Calculations on tetragonal MnInAlS4 (space group I-4) (300 K) with r2SCAN yield a median mean free path Λ of thermal energy carriers of 130 nm, a median phonon group velocity (heat-carrying modes) of 2.4 km s⁻¹ and a median lifetime of heat-carrying phonons of 46 ps.
Calculations on orthorhombic BaLu2S4 (space group Pnma) (600 K) with r2SCAN yield a median mean free path Λ of thermal energy carriers of 23 nm, a median phonon group velocity (heat-carrying modes) of 2.2 km s⁻¹ and a median lifetime of heat-carrying phonons of 9.6 ps.
Calculations on rhombohedral GaSiSe (space group R-3m) (600 K) with r2SCAN+rVV10 yield a median mean free path Λ of thermal energy carriers of 81 nm, a median phonon group velocity (heat-carrying modes) of 2.5 km s⁻¹ and a median lifetime of heat-carrying phonons of 31 ps.
Calculations on orthorhombic Li3BS3 (space group Pnma) (600 K) with r2SCAN yield a median mean free path Λ of thermal energy carriers of 12 nm, a median phonon group velocity (heat-carrying modes) of 2.5 km s⁻¹ and a median lifetime of heat-carrying phonons of 4.5 ps.
With r2SCAN+U, we obtain for triclinic FeSc2SnO6 (space group P1) (600 K) a median mean free path Λ of thermal energy carriers of 22 nm, a median phonon group velocity (heat-carrying modes) of 3.4 km s⁻¹ and a median lifetime of heat-carrying phonons of 5.2 ps.
With r2SCAN, we obtain for cubic AgMgCr4Se8 (space group F-43m) (600 K) a median mean free path Λ of thermal energy carriers of 57 nm, a median phonon group velocity (heat-carrying modes) of 2.0 km s⁻¹ and a median lifetime of heat-carrying phonons of 19 ps.
Calculations on La2NSeF (space group C2/m) (at 600 K) with r2SCAN yield a median mean free path Λ of thermal energy carriers of 9.1 nm, a median phonon group velocity (heat-carrying modes) of 2.1 km s⁻¹ and a median lifetime of heat-carrying phonons of 4.6 ps.
With r2SCAN, we obtain for Tb3FeAlS7 (space group P63) (at 300 K) a median mean free path Λ of thermal energy carriers of 11 nm, a median phonon group velocity (heat-carrying modes) of 2.3 km s⁻¹ and a median lifetime of heat-carrying phonons of 4.0 ps.
Calculations on Na4Al3Ge3O12Cl sodalite (300 K) with r2SCAN yield a median mean free path Λ of thermal energy carriers of 100 nm, a median phonon group velocity (heat-carrying modes) of 2.7 km s⁻¹ and a median lifetime of heat-carrying phonons of 25 ps.
Calculations on orthorhombic YMgAlS4 (space group Imma) (600 K) with r2SCAN yield a median mean free path Λ of thermal energy carriers of 44 nm, a median phonon group velocity (heat-carrying modes) of 3.3 km s⁻¹ and a median lifetime of heat-carrying phonons of 13 ps.
Calculations on tetragonal HgAu2F8 (space group P4/mcc) (300 K) with r2SCAN yield a median mean free path Λ of thermal energy carriers of 11 nm, a median phonon group velocity (heat-carrying modes) of 1.3 km s⁻¹ and a median lifetime of heat-carrying phonons of 8.2 ps.
With r2SCAN, we obtain for rhombohedral Nb2O3 (space group R-3) (300 K) a median mean free path Λ of thermal energy carriers of 110 nm, a median phonon group velocity (heat-carrying modes) of 3.6 km s⁻¹ and a median lifetime of heat-carrying phonons of 27 ps.
With r2SCAN, we obtain for monoclinic Ge(TeO3)2 (space group P21/c) (600 K) a median mean free path Λ of thermal energy carriers of 24 nm, a median phonon group velocity (heat-carrying modes) of 2.3 km s⁻¹ and a median lifetime of heat-carrying phonons of 9.1 ps.
Calculations on orthorhombic BaTe2O6 (space group Cmcm) (600 K) with r2SCAN yield a median mean free path Λ of thermal energy carriers of 0.99 nm, a median phonon group velocity (heat-carrying modes) of 2.2 km s⁻¹ and a median lifetime of heat-carrying phonons of 0.52 ps.
With r2SCAN, we obtain for t-HfO2 (300 K) a median mean free path Λ of thermal energy carriers of 1.5 nm, a median phonon group velocity (heat-carrying modes) of 3.9 km s⁻¹ and a median lifetime of heat-carrying phonons of 0.36 ps.
Calculations on Zr2N2S (space group P-3m1) (at 600 K) with r2SCAN yield a median mean free path Λ of thermal energy carriers of 12 nm, a median phonon group velocity (heat-carrying modes) of 3.3 km s⁻¹ and a median lifetime of heat-carrying phonons of 4.0 ps.
With r2SCAN, we obtain for monoclinic DyMoO4F (space group P21/c) (600 K) a median mean free path Λ of thermal energy carriers of 8.8 nm, a median phonon group velocity (heat-carrying modes) of 2.4 km s⁻¹ and a median lifetime of heat-carrying phonons of 3.4 ps.
With r2SCAN, we obtain for triclinic AgPdF6 (space group P-1) (300 K) a median mean free path Λ of thermal energy carriers of 12 nm, a median phonon group velocity (heat-carrying modes) of 2.0 km s⁻¹ and a median lifetime of heat-carrying phonons of 5.8 ps.
With r2SCAN+U, we obtain for tetragonal MgNiO2 (space group P4/mmm) (600 K) a median mean free path Λ of thermal energy carriers of 57 nm, a median phonon group velocity (heat-carrying modes) of 4.7 km s⁻¹ and a median lifetime of heat-carrying phonons of 10 ps.
With r2SCAN+rVV10, we obtain for rhombohedral GeSb2Te4 (space group R3m) (300 K) a median mean free path Λ of thermal energy carriers of 15 nm, a median phonon group velocity (heat-carrying modes) of 1.3 km s⁻¹ and a median lifetime of heat-carrying phonons of 11 ps.
Calculations on rhombohedral Y2ZnTiO6 (space group R3) (300 K) with r2SCAN yield a median mean free path Λ of thermal energy carriers of 41 nm, a median phonon group velocity (heat-carrying modes) of 3.2 km s⁻¹ and a median lifetime of heat-carrying phonons of 11 ps.
With r2SCAN, we obtain for orthorhombic Na2ZnCl4 (space group Pnma) (300 K) a median mean free path Λ of thermal energy carriers of 14 nm, a median phonon group velocity (heat-carrying modes) of 1.7 km s⁻¹ and a median lifetime of heat-carrying phonons of 7.1 ps.
With r2SCAN, we obtain for trigonal SrPtSbO6 (space group P312) (300 K) a median mean free path Λ of thermal energy carriers of 30 nm, a median phonon group velocity (heat-carrying modes) of 2.3 km s⁻¹ and a median lifetime of heat-carrying phonons of 13 ps.
With r2SCAN, we obtain for B1 CaO (300 K) a median mean free path Λ of thermal energy carriers of 34 nm, a median phonon group velocity (heat-carrying modes) of 4.7 km s⁻¹ and a median lifetime of heat-carrying phonons of 6.8 ps.